DFT results

monoclinic TiO [C2/m] | r2SCAN+U | isochoric heat capacity (50 K) 2.4 J/(mol K) | isochoric heat capacity (100 K) 12.4 J/(mol K) | isochoric heat capacity (200 K) 30.4 J/(mol K) | isochoric heat capacity (298 K) 39.0 J/(mol K) | isochoric heat capacity (600 K) 46.8 J/(mol K) | isochoric heat capacity (1000 K) 48.8 J/(mol K) [measured: heat capacity 39.96 J/(mol K) (s-A (low-temperature), 298 K)]
X2-scandium oxyorthosilicate (Sc2SiO5) | r2SCAN | isochoric heat capacity (50 K) 12.8 J/(mol K) | isochoric heat capacity (100 K) 48.8 J/(mol K) | isochoric heat capacity (200 K) 105.6 J/(mol K) | isochoric heat capacity (298 K) 138.4 J/(mol K) | isochoric heat capacity (600 K) 177.6 J/(mol K) | isochoric heat capacity (1000 K) 191.2 J/(mol K)